DFT results

According to r²SCAN, SrIr3 in R-3m has a unscreened plasma energy of free electrons of 3.05 eV, a least unscreened plasma energy over polarisations of 2.80 eV, a lowest plasmon of 21.38 eV, a plasmonic quality −ε1/ε2 at 633 nm of 0.27, a sunlight absorbed by an opaque piece of 35 % and a daylight through a 10 nm film of 17 %.
At the r²SCAN level, rhombohedral Ag2MgY4Zn in #166 shows a unscreened plasma energy of free electrons of 3.81 eV, a least unscreened plasma energy over polarisations of 3.75 eV, a lowest plasmon of 11.51 eV, a plasmonic quality −ε1/ε2 at 633 nm of 0.13, a sunlight absorbed by an opaque piece of 45 % and a daylight through a 10 nm film of 38 %.
At the r²SCAN level, monoclinic Al2Pd8Se in #12 shows a unscreened plasma energy of free electrons of 3.82 eV, a least unscreened plasma energy over polarisations of 3.13 eV, a lowest plasmon of 17.04 eV, a plasmonic quality −ε1/ε2 at 633 nm of 0.12, a sunlight absorbed by an opaque piece of 42 % and a daylight through a 10 nm film of 27 %.
At the r²SCAN level, tetragonal Nb2Rh9V in #123 shows a unscreened plasma energy of free electrons of 5.29 eV, a least unscreened plasma energy over polarisations of 4.97 eV, a lowest plasmon of 9.65 eV, a sunlight absorbed by an opaque piece of 32 %, a daylight through a 10 nm film of 7 % and a width of hyperbolic range of 0.00 eV.
At the r²SCAN level, orthorhombic AgAlY in #62 shows a unscreened plasma energy of free electrons of 3.57 eV, a least unscreened plasma energy over polarisations of 3.15 eV, a lowest plasmon of 12.74 eV, a plasmonic quality −ε1/ε2 at 633 nm of 0.43, a sunlight absorbed by an opaque piece of 42 % and a daylight through a 10 nm film of 37 %.
According to r²SCAN, rhombohedral AuBPt2 in #160 has a unscreened plasma energy of free electrons of 5.21 eV, a least unscreened plasma energy over polarisations of 4.40 eV, a lowest plasmon of 21.11 eV, a plasmonic quality −ε1/ε2 at 633 nm of 0.11, a sunlight absorbed by an opaque piece of 41 % and a daylight through a 10 nm film of 25 %.
According to r²SCAN+rVV10, orthorhombic LaSb2 in #64 has a unscreened plasma energy of free electrons of 3.76 eV, a least unscreened plasma energy over polarisations of 0.76 eV, a lowest plasmon of 14.79 eV, a sunlight absorbed by an opaque piece of 48 %, a daylight through a 10 nm film of 38 % and a width of hyperbolic range of 1.09 eV.
At the r²SCAN level, monoclinic GeSc6Se5 in #12 shows a unscreened plasma energy of free electrons of 4.10 eV, a least unscreened plasma energy over polarisations of 3.83 eV, a lowest plasmon of 18.27 eV, a sunlight absorbed by an opaque piece of 53 %, a daylight through a 10 nm film of 56 % and a width of hyperbolic range of 0.00 eV.
According to r²SCAN, BaCu4As2 in R-3m has a unscreened plasma energy of free electrons of 2.90 eV, a least unscreened plasma energy over polarisations of 2.64 eV, a lowest plasmon of 12.84 eV, a sunlight absorbed by an opaque piece of 57 %, a daylight through a 10 nm film of 28 % and a width of hyperbolic range of 0.00 eV.
According to r²SCAN, monoclinic AgAuBa2 in #11 has a unscreened plasma energy of free electrons of 2.69 eV, a least unscreened plasma energy over polarisations of 2.41 eV, a lowest plasmon of 7.55 eV, a plasmonic quality −ε1/ε2 at 633 nm of 0.59, a sunlight absorbed by an opaque piece of 44 % and a daylight through a 10 nm film of 50 %.
According to r²SCAN, ZnIn3 in Pnma has a unscreened plasma energy of free electrons of 7.36 eV, a least unscreened plasma energy over polarisations of 7.23 eV, a lowest plasmon of 11.21 eV, a plasmonic quality −ε1/ε2 at 633 nm of 2.2, a sunlight absorbed by an opaque piece of 12 % and a daylight through a 10 nm film of 14 %.
At the r²SCAN level, tetragonal Co8Zn in #139 shows a unscreened plasma energy of free electrons of 6.29 eV, a least unscreened plasma energy over polarisations of 6.12 eV, a lowest plasmon of 12.18 eV, a plasmonic quality −ε1/ε2 at 633 nm of 0.58, a sunlight absorbed by an opaque piece of 29 % and a daylight through a 10 nm film of 23 %.
According to r²SCAN, cubic Co2HfMg in #225 has a unscreened plasma energy of free electrons of 3.01 eV, a lowest plasmon of 15.35 eV, a sunlight absorbed by an opaque piece of 45 %, a daylight through a 10 nm film of 24 % and a mean interband ε2 from 800 to 2500 nm of 34.
At the r²SCAN level, orthorhombic Al4Ga3Zn in #44 shows a unscreened plasma energy of free electrons of 8.58 eV, a least unscreened plasma energy over polarisations of 8.03 eV, a lowest plasmon of 14.45 eV, a plasmonic quality −ε1/ε2 at 633 nm of 1.9, a sunlight absorbed by an opaque piece of 12 % and a daylight through a 10 nm film of 8 %.
At the r²SCAN level, hexagonal Rh2Ti3Zn3 in #189 shows a unscreened plasma energy of free electrons of 3.15 eV, a least unscreened plasma energy over polarisations of 2.82 eV, a lowest plasmon of 13.82 eV, a plasmonic quality −ε1/ε2 at 633 nm of 0.11, a sunlight absorbed by an opaque piece of 40 % and a daylight through a 10 nm film of 22 %.
At the r²SCAN level, orthorhombic AuBiPd in #63 shows a unscreened plasma energy of free electrons of 4.85 eV, a least unscreened plasma energy over polarisations of 4.60 eV, a lowest plasmon of 10.79 eV, a plasmonic quality −ε1/ε2 at 633 nm of 0.27, a sunlight absorbed by an opaque piece of 34 % and a daylight through a 10 nm film of 16 %.